At the DFT (r2SCAN) level, PdGaF6 (P-1) (at 600 K) shows a cubic anharmonic force as a percentage of the harmonic force at classical thermal displacements of 26, a percentage share of four-phonon interactions in the scattering of heat-conducting phonons of 15 and a percentage of lattice thermal conductivity from wave-like tunnelling of 13.
According to DFT (r2SCAN), calcium tin oxide (CaSn2O5) (P-1) (at 300 kelvin) has a cubic anharmonic force as a percentage of the harmonic force at classical thermal displacements of 15, a percentage share of four-phonon interactions in the scattering of heat-conducting phonons of 20 and a percentage of lattice thermal conductivity from wave-like tunnelling of 15.
At the r2SCAN+rVV10 level, strontium magnesium antimonide (Sr2MgSb2) (Cmc21) (at 300 kelvin) shows a cubic anharmonic force as a percentage of the harmonic force at classical thermal displacements of 18, a percentage share of four-phonon interactions in the scattering of heat-conducting phonons of 6 and a percentage of lattice thermal conductivity from wave-like tunnelling of 5.
At the DFT (r2SCAN) level, strontium nickel nitride (Sr2NiN2) (I4/mmm) (at 300 kelvin) shows a cubic anharmonic force as a percentage of the harmonic force at classical thermal displacements of 19, a percentage share of four-phonon interactions in the scattering of heat-conducting phonons of 9 and a percentage of lattice thermal conductivity from wave-like tunnelling of 2.
At the DFT (r2SCAN) level, ordered CdSn0.5Ge0.5P2 (I-4) (at 300 kelvin) shows a cubic anharmonic force as a percentage of the harmonic force at classical thermal displacements of 17, a percentage share of four-phonon interactions in the scattering of heat-conducting phonons of 14 and a percentage of lattice thermal conductivity from wave-like tunnelling of 0.00.
At the r2SCAN+U level, CrVMo2O6 (R3) (at 300 K) shows a cubic anharmonic force as a percentage of the harmonic force at classical thermal displacements of 15, a percentage share of four-phonon interactions in the scattering of heat-conducting phonons of 2 and a percentage of lattice thermal conductivity from wave-like tunnelling of 1.
At the DFT (r2SCAN) level, AgScP2O7 (C2) (at 300 kelvin) shows a cubic anharmonic force as a percentage of the harmonic force at classical thermal displacements of 14 and a percentage of lattice thermal conductivity from wave-like tunnelling of 13.
According to DFT (r2SCAN), TlCuAsO4 (C2/c) (at 300 kelvin) has a cubic anharmonic force as a percentage of the harmonic force at classical thermal displacements of 17, a percentage share of four-phonon interactions in the scattering of heat-conducting phonons of 20 and a percentage of lattice thermal conductivity from wave-like tunnelling of 21.
According to r2SCAN+U, Co2Pt2O7 (Fd-3m) (at 600 K) has a cubic anharmonic force as a percentage of the harmonic force at classical thermal displacements of 17, a percentage share of four-phonon interactions in the scattering of heat-conducting phonons of 12 and a percentage of lattice thermal conductivity from wave-like tunnelling of 19.
According to DFT (r2SCAN), AgRhGeS4 (Imma) (at 600 kelvin) has a cubic anharmonic force as a percentage of the harmonic force at classical thermal displacements of 21, a percentage share of four-phonon interactions in the scattering of heat-conducting phonons of 12 and a percentage of lattice thermal conductivity from wave-like tunnelling of 10.
According to DFT (r2SCAN), ZrPdSn (F-43m) (at 600 K) has a cubic anharmonic force as a percentage of the harmonic force at classical thermal displacements of 19, a percentage share of four-phonon interactions in the scattering of heat-conducting phonons of 10 and a percentage of lattice thermal conductivity from wave-like tunnelling of 1.
At the DFT (r2SCAN) level, Sr2Mg17 (P63/mmc) (at 300 K) shows a cubic anharmonic force as a percentage of the harmonic force at classical thermal displacements of 19, a percentage share of four-phonon interactions in the scattering of heat-conducting phonons of 5 and a percentage of lattice thermal conductivity from wave-like tunnelling of 15.
At the DFT (r2SCAN) level, pyrite-type plumbic oxide (Pa-3) (at 300 kelvin) shows a cubic anharmonic force as a percentage of the harmonic force at classical thermal displacements of 17, a percentage share of four-phonon interactions in the scattering of heat-conducting phonons of 16 and a percentage of lattice thermal conductivity from wave-like tunnelling of 8.
According to DFT (r2SCAN), Ca2RhSbO6 (P21/c) (at 300 K) has a cubic anharmonic force as a percentage of the harmonic force at classical thermal displacements of 16, a percentage share of four-phonon interactions in the scattering of heat-conducting phonons of 13 and a percentage of lattice thermal conductivity from wave-like tunnelling of 8.
According to r2SCAN+U, nickel tin fluoride (NiSnF6) (R-3) (at 300 kelvin) has a cubic anharmonic force as a percentage of the harmonic force at classical thermal displacements of 19, a percentage share of four-phonon interactions in the scattering of heat-conducting phonons of 12 and a percentage of lattice thermal conductivity from wave-like tunnelling of 4.
At the DFT (r2SCAN) level, NaP4N7 (C2/c) (at 600 kelvin) shows a cubic anharmonic force as a percentage of the harmonic force at classical thermal displacements of 15, a percentage share of four-phonon interactions in the scattering of heat-conducting phonons of 15 and a percentage of lattice thermal conductivity from wave-like tunnelling of 10.
At the DFT (r2SCAN) level, ordered Mg0.5Zn0.5Se0.5S0.5 (R3m) (at 300 kelvin) shows a cubic anharmonic force as a percentage of the harmonic force at classical thermal displacements of 20, a percentage share of four-phonon interactions in the scattering of heat-conducting phonons of 13 and a percentage of lattice thermal conductivity from wave-like tunnelling of 1.
According to r2SCAN+U, gallium chromium fluoride (GaCrF6) (R-3) (at 300 kelvin) has a cubic anharmonic force as a percentage of the harmonic force at classical thermal displacements of 18, a percentage share of four-phonon interactions in the scattering of heat-conducting phonons of 7 and a percentage of lattice thermal conductivity from wave-like tunnelling of 3.
According to DFT (r2SCAN), indium tungsten oxide (In2WO6) (P42/mnm) (at 600 kelvin) has a cubic anharmonic force as a percentage of the harmonic force at classical thermal displacements of 22, a percentage share of four-phonon interactions in the scattering of heat-conducting phonons of 11 and a percentage of lattice thermal conductivity from wave-like tunnelling of 13.
At the DFT (r2SCAN) level, YSF (R-3m) (at 600 K) shows a cubic anharmonic force as a percentage of the harmonic force at classical thermal displacements of 25, a percentage share of four-phonon interactions in the scattering of heat-conducting phonons of 14 and a percentage of lattice thermal conductivity from wave-like tunnelling of 11.
According to r2SCAN+U, NiAu2F8 (P21/c) (at 300 K) has a cubic anharmonic force as a percentage of the harmonic force at classical thermal displacements of 17, a percentage share of four-phonon interactions in the scattering of heat-conducting phonons of 16 and a percentage of lattice thermal conductivity from wave-like tunnelling of 15.
According to r2SCAN+rVV10, Ga7AlSb8 (F-43m) (at 300 K) has a cubic anharmonic force as a percentage of the harmonic force at classical thermal displacements of 17 and a percentage share of four-phonon interactions in the scattering of heat-conducting phonons of 19.
At the DFT (r2SCAN) level, strontium gallium nitride (Sr3Ga2N4) (Pnna) (at 600 kelvin) shows a cubic anharmonic force as a percentage of the harmonic force at classical thermal displacements of 23, a percentage share of four-phonon interactions in the scattering of heat-conducting phonons of 11 and a percentage of lattice thermal conductivity from wave-like tunnelling of 36.
At the DFT (r2SCAN) level, Ba2MgSi2O7 (P-421m) (at 600 K) shows a cubic anharmonic force as a percentage of the harmonic force at classical thermal displacements of 20, a percentage share of four-phonon interactions in the scattering of heat-conducting phonons of 11 and a percentage of lattice thermal conductivity from wave-like tunnelling of 26.
At the DFT (r2SCAN) level, Ta2Ir2GaSb (I-42d) (at 300 K) shows a cubic anharmonic force as a percentage of the harmonic force at classical thermal displacements of 12, a percentage share of four-phonon interactions in the scattering of heat-conducting phonons of 4 and a percentage of lattice thermal conductivity from wave-like tunnelling of 1.
According to r2SCAN+U, chromium tin ruthenium oxide (CrSnRuO6) (P42nm) (at 300 kelvin) has a cubic anharmonic force as a percentage of the harmonic force at classical thermal displacements of 15, a percentage share of four-phonon interactions in the scattering of heat-conducting phonons of 2 and a percentage of lattice thermal conductivity from wave-like tunnelling of 1.
At the DFT (r2SCAN) level, indium tellurate (P321) (at 600 kelvin) shows a cubic anharmonic force as a percentage of the harmonic force at classical thermal displacements of 18, a percentage share of four-phonon interactions in the scattering of heat-conducting phonons of 6 and a percentage of lattice thermal conductivity from wave-like tunnelling of 14.
According to DFT (r2SCAN), FeOSe (P21/c) (at 300 kelvin) has a cubic anharmonic force as a percentage of the harmonic force at classical thermal displacements of 23, a percentage share of four-phonon interactions in the scattering of heat-conducting phonons of 8 and a percentage of lattice thermal conductivity from wave-like tunnelling of 14.
At the r2SCAN+rVV10 level, yttrium magnesium scandium selenide (YMgScSe4) (Imma) (at 600 kelvin) shows a cubic anharmonic force as a percentage of the harmonic force at classical thermal displacements of 28, a percentage share of four-phonon interactions in the scattering of heat-conducting phonons of 15 and a percentage of lattice thermal conductivity from wave-like tunnelling of 8.
At the DFT (r2SCAN) level, strontium tungsten nitride (SrWN3) (C2/m) (at 300 kelvin) shows a cubic anharmonic force as a percentage of the harmonic force at classical thermal displacements of 14, a percentage share of four-phonon interactions in the scattering of heat-conducting phonons of 4 and a percentage of lattice thermal conductivity from wave-like tunnelling of 2.
At the r2SCAN+U level, MgInCrO4 (P4122) (at 600 K) shows a cubic anharmonic force as a percentage of the harmonic force at classical thermal displacements of 22, a percentage share of four-phonon interactions in the scattering of heat-conducting phonons of 5 and a percentage of lattice thermal conductivity from wave-like tunnelling of 6.
According to DFT (r2SCAN), CaB2C6 (Fmm2) (at 300 K) has a cubic anharmonic force as a percentage of the harmonic force at classical thermal displacements of 9, a percentage share of four-phonon interactions in the scattering of heat-conducting phonons of 4 and a percentage of lattice thermal conductivity from wave-like tunnelling of 1.